First-principles data

MnPd7 (Fm-3m) by DFT-r2SCAN (remark: not the ground state) -> conventional cell volume 477.6 Å³, number of formula units Z 4
GaBNP (P-6m2) by PBE+D3(BJ) -> volume of the conventional unit cell (Z = 1) 64.59 Å³
MgZnSe2 (I-42d) by DFT-PBEsol -> unit-cell volume 387.9 Å³, number of formula units Z 4
fluorite cadmium(II) fluoride (Fm-3m) by PET-OMat-S+D3(BJ) (machine-learned potential) -> cell volume V (12 atoms) 162.2 Å³, volume per atom 13.52 Å³